First-principles data

BiPd6O8 [Fm-3m] by DFT-r2SCAN -> volume-normalized absorption cross section of a small nanosphere in water (400–700 nm) 12 μm²/μm³, volume-normalized absorption cross section of a small nanosphere in water (700–1350 nm) 2.5 μm²/μm³
LiRaFeF6 [P312] by r²SCAN+U -> Vzz(Fe) -0.51 ×10²¹ V/m², electric field gradient asymmetry η at the iron nucleus 0.00, Vzz(F) 5.61 ×10²¹ V/m², electric field gradient asymmetry η at the fluorine nucleus 0.01
AgZnGa2 [Pmna] by DFT-r2SCAN -> mean Ag Bader volume 19.3 Å^3, mean Zn Bader volume 15.1 Å^3, mean Ga Bader volume 17.0 Å^3
molybdenum(III) oxide [R-3c], point defect Va_O⁰, O-rich regime by r²SCAN+U -> total moment difference (final − initial) 0.0 μB